TiS2 (Pa-3) | rSCAN | DOS within ~0.4 eV of EF: 0.530 states/eV per atom
Al4YIn (P-3m1) | hybrid DFT (HSE06) | DOS within ~0.4 eV of EF: 0.433 states/eV per atom
Mo5Nb4 (P-3m1), neutral V_Mo center (next to 1 Mo and 7 Nb), 36-atom supercell | DFT-PBEsol | DOS within ~0.4 eV of EF: 0.635 states/eV per atom
NiFe2As (I4/mmm), P_As center, substitution level 1/9 | DFT-PBEsol | DOS within ~0.4 eV of EF: 0.891 states/eV per atom | DOS spin polarization near EF: -39.16 % | net μ_spin per cell: 45.11 μB | largest single-site spin moment (m_max): 2.334 μB